DFT results

We ran r2SCAN on hexagonal Ac₃AlS₇V (P6₃) and found that its MFA critical temperature Tc is 476 K, its paramagnetic Curie–Weiss temperature is -382 K, its bandwidth of spin-wave excitations is 95 meV and its maximum spin wave speed c_max is 44 km s⁻¹.

We ran r2SCAN+U on cubic manganese(II) sulfate (MnSO₄) (F4̄3m) and found that its MFA critical temperature Tc is 12 K, its paramagnetic Curie–Weiss temperature is -35 K, its bandwidth of spin-wave excitations is 2.4 meV and its maximum spin wave speed c_max is 1.5 km s⁻¹. In experiments on MnSO4 (Cmcm), the Curie-Weiss temperature is -24 K (Curie-Weiss fit to paramagnetic susceptibility).

When orthorhombic CoFe₂Sc₆ (Immm) is calculated with r2SCAN, the MFA critical temperature Tc is 1070 K.

We ran r2SCAN+U on monoclinic F₅FeSr (Cm) and found that its MFA critical temperature Tc is 183 K, its paramagnetic Curie–Weiss temperature is -183 K, its bandwidth of spin-wave excitations is 19 meV and its maximum spin wave speed c_max is 11 km s⁻¹.

We ran r2SCAN on tetragonal Ga₂Sc₅Si (I4/mcm) and found that its MFA critical temperature Tc is 37 K, its paramagnetic Curie–Weiss temperature is 37 K and its bandwidth of spin-wave excitations is 168 meV.

When monoclinic F₃KOV (C2/m) is calculated with r2SCAN+U, the MFA critical temperature Tc is 6.7 K, the paramagnetic Curie–Weiss temperature is -3.1 K, the bandwidth of spin-wave excitations is 4.3 meV and the maximum spin wave speed c_max is 1.4 km s⁻¹.

When monoclinic Fr₅IrO₆ (C2/m) is calculated with r2SCAN, the MFA critical temperature Tc is 85 K, the paramagnetic Curie–Weiss temperature is 85 K and the bandwidth of spin-wave excitations is 44 meV.

When rhombohedral Ba₂O₁₂Pt₃Sb (R3̄m) is calculated with r2SCAN, the MFA critical temperature Tc is 271 K, the paramagnetic Curie–Weiss temperature is 271 K and the bandwidth of spin-wave excitations is 253 meV.

When BaMnP2O7 (P-1) is calculated with r2SCAN+U, the MFA critical temperature Tc is 11 K, the paramagnetic Curie–Weiss temperature is -11 K, the bandwidth of spin-wave excitations is 1.2 meV, the maximum spin wave speed c_max is 0.92 km s⁻¹ and the magnon velocity (minimum) is 0.10 km s⁻¹.

When KY2Ti2O5S2 (P4/mmm) is calculated with r2SCAN, the MFA critical temperature Tc is 596 K, the paramagnetic Curie–Weiss temperature is 596 K and the bandwidth of spin-wave excitations is 1190 meV.

We ran r2SCAN+U+rVV10 on cubic CdCl₆Cs₂Mn (Fm3̄m) and found that its MFA critical temperature Tc is 15 K, its paramagnetic Curie–Weiss temperature is -45 K, its bandwidth of spin-wave excitations is 3.1 meV and its maximum spin wave speed c_max is 2.4 km s⁻¹.

We ran r2SCAN+rVV10 on cubic potassium hexachlorotechnetate (K₂TcCl₆) (Fm3̄m) and found that its MFA critical temperature Tc is 26 K, its paramagnetic Curie–Weiss temperature is -78 K, its bandwidth of spin-wave excitations is 9.0 meV and its maximum spin wave speed c_max is 6.6 km s⁻¹. As measured, it has a Curie-Weiss temperature of -87 K (face-centred cubic, K2PtCl6 type).